{"compound": "Ta3NbTe8", "space_group": "R-3m", "method": "r²SCAN+rVV10", "total spin moment per formula unit [μB]": 0.00}
{"compound": "NaLaCu2P2", "space_group": "P-3m1", "method": "r²SCAN+rVV10", "net magnetisation [μB per formula unit]": 0.00}
{"compound": "TbOF", "space_group": "P21/c", "method": "r²SCAN+rVV10", "remark": "4f moments left out", "net moment per formula unit [μB]": 0.00}
{"compound": "CaSnN2", "space_group": "R-3m", "method": "DFT-PBE", "total magnetic moment per formula unit [μB]": 0.00}
{"compound": "LaFeO3", "space_group": "P3m1", "method": "DFT (LDA)", "remark": "another spin order may be lower", "total magnetic moment per formula unit [μB]": 5.0}
{"compound": "Cr2Rh9Zn", "space_group": "P4/mmm", "method": "DFT-r2SCAN", "total spin moment [μB/formula unit]": 0.00}
{"compound": "Fe6CoPd3", "space_group": "C2/m", "method": "DFT-r2SCAN", "total spin moment [μB/formula unit]": 20.13}
{"compound": "Zr4NiRu3", "space_group": "Pmmm", "method": "DFT-r2SCAN", "magnetic moment per formula unit [μB]": 0.00}